Simulation summary

- TiV₂MoO₁₀ (space group P2₁): r2SCAN+rVV10 unit-cell volume (28 atoms) 418.6 Å³
- Ba₆SbP₂Cl₃ (space group C2/m): r2SCAN+rVV10 unit-cell volume 872.2 Å³, number of formula units Z 2
- K3La3S3Te2Se (space group Cm): MACE-MPA-0 (machine-learned potential) unit-cell volume 804.7 Å³, number of atoms in the cell 24, volume per atom 33.53 Å³
- Fe₅CoRh₂ (space group I4/mmm): LDA unit-cell volume (16 atoms) 187.4 Å³
- Ca₂BiTaO₆ (space group Pmm2): rev-vdW-DF2 unit-cell volume (10 atoms) 164.8 Å³
- WO₃ (space group Cmcm): PET-OMAD-S (machine-learned potential) unit-cell volume 223.3 Å³, number of formula units Z 4, volume per atom 13.96 Å³
- InAlBSb3 (space group Cm): r²SCAN unit-cell volume 323.6 Å³, number of formula units Z 2
- Pd5SnGa (space group P4/mmm): r²SCAN unit-cell volume 113.5 Å³, number of atoms in the cell 7, volume per atom 16.21 Å³